First-principles data

Calculations on Li2GaBS4 (space group I-4) with r2SCAN yield a unit cell volume of 278.6 Å³ and a number of atoms in the cell of 16.
Calculations on YNbO4 (space group F222) with SevenNet-l3i5 (machine-learned potential) yield a unit cell volume of 366.2 Å³, a number of formula units Z of 4 and a volume per atom of 15.26 Å³.
Calculations on Co2O(PO4) (space group P4_122) with r²SCAN+U yield a unit cell volume of 348.2 Å³ and a number of atoms in the cell of 32.
With SCAN, we obtain for MnSi2 (manganese disilicide) (space group Fm-3m) a unit cell volume of 169.0 Å³ and a number of atoms in the cell of 12.
Calculations on Ca2PbSn5 (space group Pmmm) with PET-MAD-S 1.6 (machine-learned potential) yield a unit cell volume of 217.2 Å³ and a number of atoms in the cell of 8.
With r2SCAN, we obtain for TiCo3Si2 (space group P6/mmm) a unit cell volume of 72.12 Å³ and a number of formula units Z of 1.
Calculations on Ba2LaAu (space group P4mm) with r2SCAN yield a unit cell volume of 171.3 Å³, a number of formula units Z of 1 and a volume per atom of 42.83 Å³.
Calculations on GaInB3As5 (space group Cm) with r2SCAN yield a unit cell volume of 355.6 Å³ and a number of formula units Z of 2.
With PET-MAD-S 1.6+D3(BJ) (machine-learned potential), we obtain for BiAsO4 (space group I41/a) a unit cell volume of 299.9 Å³, a number of formula units Z of 4 and a volume per atom of 12.50 Å³.
Calculations on L12 PtCu3 with BLYP yield a unit cell volume of 55.00 Å³, a number of formula units Z of 1 and a volume per atom of 13.75 Å³.
Calculations on AgBiCl4 (space group I41/a) with r²SCAN+rVV10 yield a unit cell volume of 601.7 Å³ and a number of formula units Z of 4.
With r²SCAN+rVV10, we obtain for MgTaNb2 (space group P4/nmm) a unit cell volume of 150.7 Å³ and a number of formula units Z of 2.
Calculations on La4Zn3 (space group R-3) with optB88-vdW yield a unit cell volume (hexagonal axes, 42 atoms) of 1146 Å³ and a volume per atom of 27.28 Å³.
Calculations on InGa3Sb4 (space group I-42m) with r2SCAN yield a unit cell volume of 485.1 Å³, a number of formula units Z of 2 and a volume per atom of 30.32 Å³.
With MACE-MPA-0 (machine-learned potential), we obtain for NiMoSb2 (space group P63/mmc) a unit cell volume of 149.2 Å³ and a number of atoms in the cell of 8.
Calculations on Sn6O (space group P-31m) with optB86b-vdW+U yield a unit cell volume (Z = 1) of 169.8 Å³.
With rev-vdW-DF2, we obtain for Ge2SeTe (space group P2_1/m) a unit cell volume of 204.7 Å³, a number of atoms in the cell of 8 and a volume per atom of 25.59 Å³.
With r2SCAN, we obtain for CaAg4In6 (space group I-42m) a unit cell volume of 530.9 Å³ and a number of atoms in the cell of 22.
With r2SCAN, we obtain for ScRuSb2 (space group P4/nmm) a unit cell volume of 168.7 Å³ and a number of formula units Z of 2.
With r2SCAN, we obtain for CaAg2RuF8 (space group P2/m) a unit cell volume of 173.8 Å³ and a number of formula units Z of 1.
Calculations on K2MoCl4Br2 (space group I4/mmm) with PET-OMat-S (machine-learned potential) yield a unit cell volume (18 atoms) of 542.1 Å³.
Calculations on YScIn2N4 (space group P2/m) with MACE-MPA-0 (machine-learned potential) yield a unit cell volume of 104.6 Å³, a number of formula units Z of 1 and a volume per atom of 13.07 Å³.
Calculations on SrTi(BO3)2 (space group R-3c) with r2SCAN yield a unit cell volume (hexagonal axes, Z = 6) of 677.4 Å³.
With PBEsol, we obtain for Ta2O5 (tantalum(V) oxide) (space group I4/mmm) a unit cell volume of 261.1 Å³, a number of formula units Z of 2 and a volume per atom of 18.65 Å³.
With r2SCAN, we obtain for RbScW2O8 (space group P-3m1) a unit cell volume (12 atoms) of 222.2 Å³.
Calculations on Cs2PtTeO6 (space group P-3m1) with r²SCAN-L yield a unit cell volume of 193.8 Å³ and a number of atoms in the cell of 10.
With AM05, we obtain for Ca2Au4GaGe3 (space group P-4m2) a unit cell volume of 201.5 Å³ and a number of atoms in the cell of 10.
With r2SCAN, we obtain for Ba6RuO8 (space group I4/mmm) a unit cell volume (Z = 2) of 557.1 Å³.
With r2SCAN, we obtain for Zr3Ni5 (space group Cmcm) a unit cell volume of 472.0 Å³ and a number of atoms in the cell of 32.
Calculations on NiGa (space group Cmcm) with PBEsol yield a unit cell volume (Z = 4) of 98.38 Å³.
Calculations on Hf2ZrSiS8 (space group Cm) with PBE yield a unit cell volume (Z = 2) of 568.4 Å³ and a volume per atom of 23.68 Å³.
Calculations on Ni3Sn-type Mg3Cd with PBE yield a unit cell volume of 174.8 Å³, a number of formula units Z of 2 and a volume per atom of 21.85 Å³.